First-principles data

- amorphous Ba₀.₃₄Zr₀.₀₈Te₀.₅₈O₁.₆₆: r2SCAN+rVV10 (remark: a learned potential made the glass) density 5.28 g/cm³
- I41/amd ZrSiO4(110) on Pm-3m RuAl(100): r2SCAN+rVV10 (remark: this method missed its lab check) electronic permittivity of the film along the normal 3.83
- MnPd₂Pt (space group P4/mmm, tetragonal): PBEsol+DMFT largest lasting moment of a d shell in the paramagnet 3.961 μB, largest instantaneous moment of a d shell 4.063 μB
- SrCu2O3 (space group Cmmm): PBEsol+DMFT at 600 K magnetic ions' share of the states at the poorer edge of the gap by DMFT, taken as 0 if there is no gap or a wide band sets it 62 %